Calculated properties

| formula | functional | remark | result |
|---|---|---|---|
| amorphous 81.9HfO2·6.4Al2O3·11.7TiO2 | r2SCAN+rVV10 | a learned potential made the glass; this method failed its lab check; its conductivities tend to be low | Allen-Feldman thermal conductivity at 600 K 1.02 W/m·K |
| amorphous 63.9In2O3·21.3ZnO·14.8SnO2 | r2SCAN+rVV10 | a learned potential made the glass; this method failed its lab check; its conductivities tend to be low | Allen-Feldman thermal conductivity at 600 K 0.918 W/m·K |
| amorphous Sb36Ge30Te34 | r2SCAN+rVV10 | a learned potential made the glass; this method failed its lab check; its conductivities tend to be low | Allen-Feldman thermal conductivity at 600 K 0.158 W/m·K |
| amorphous 49.5HfO2-40.7ZrO2-9.9Sc2O3 (mol%) | r2SCAN+rVV10 | a learned potential made the glass; this method failed its lab check; its conductivities tend to be low | Allen-Feldman thermal conductivity at 600 K 1.11 W/m·K |
| amorphous 80.2Ga2O3·19.8SnO2 | r2SCAN+rVV10 | a learned potential made the glass; this method failed its lab check; its conductivities tend to be low | Allen-Feldman thermal conductivity at 100 K 0.487 W/m·K; Allen-Feldman thermal conductivity at 150 K 0.656 W/m·K; Allen-Feldman thermal conductivity at 200 K 0.769 W/m·K; Allen-Feldman thermal conductivity at 250 K 0.848 W/m·K; Allen-Feldman thermal conductivity at 400 K 0.973 W/m·K; Allen-Feldman thermal conductivity at 500 K 1.01 W/m·K |
| amorphous 42.9In2O3-37.1GeO2-20SnO2 (mol%) | r2SCAN+rVV10 | a learned potential made the glass; this method failed its lab check; its conductivities tend to be low | Allen-Feldman thermal conductivity at 100 K 0.433 W/m·K; Allen-Feldman thermal conductivity at 150 K 0.563 W/m·K; Allen-Feldman thermal conductivity at 200 K 0.651 W/m·K; Allen-Feldman thermal conductivity at 250 K 0.712 W/m·K; Allen-Feldman thermal conductivity at 400 K 0.806 W/m·K; Allen-Feldman thermal conductivity at 500 K 0.834 W/m·K |
| amorphous Ga37Zn29Sn21Al13 oxide | r2SCAN+rVV10 | a learned potential made the glass; this method failed its lab check; its conductivities tend to be low | Allen-Feldman thermal conductivity at 100 K 0.434 W/m·K; Allen-Feldman thermal conductivity at 150 K 0.578 W/m·K; Allen-Feldman thermal conductivity at 200 K 0.676 W/m·K; Allen-Feldman thermal conductivity at 250 K 0.745 W/m·K; Allen-Feldman thermal conductivity at 400 K 0.854 W/m·K; Allen-Feldman thermal conductivity at 500 K 0.887 W/m·K |
| amorphous 62SiO2-29CaO-9ZrO2 (mol%) | r2SCAN+rVV10 | a learned potential made the glass; this method failed its lab check; its conductivities tend to be low | Allen-Feldman thermal conductivity at 100 K 0.425 W/m·K; Allen-Feldman thermal conductivity at 150 K 0.571 W/m·K; Allen-Feldman thermal conductivity at 200 K 0.667 W/m·K; Allen-Feldman thermal conductivity at 250 K 0.733 W/m·K; Allen-Feldman thermal conductivity at 400 K 0.849 W/m·K; Allen-Feldman thermal conductivity at 500 K 0.890 W/m·K |
| a-Zr0.9Ba0.1O0.95N0.633 | r2SCAN+rVV10 | a learned potential made the glass; this method failed its lab check; its conductivities tend to be low | Allen-Feldman thermal conductivity at 600 K 1.03 W/m·K |
| amorphous 35.1Ta2O5-25.7BaO-23TiO2-16.2ZrO2 (mol%) | r2SCAN+rVV10 | a learned potential made the glass; this method failed its lab check; its conductivities tend to be low | Allen-Feldman thermal conductivity at 100 K 0.335 W/m·K; Allen-Feldman thermal conductivity at 150 K 0.452 W/m·K; Allen-Feldman thermal conductivity at 200 K 0.538 W/m·K; Allen-Feldman thermal conductivity at 250 K 0.601 W/m·K; Allen-Feldman thermal conductivity at 400 K 0.705 W/m·K; Allen-Feldman thermal conductivity at 500 K 0.739 W/m·K |